First-principles data

BaCaAg3 (Cmcm)
functional: r2SCAN+rVV10
mass density: 5.97 g cm⁻³
energy relative to competing phases: 17 meV/atom
E_coh per atom: 3.04 eV per atom
DOS at EF: 0.47 per eV per atom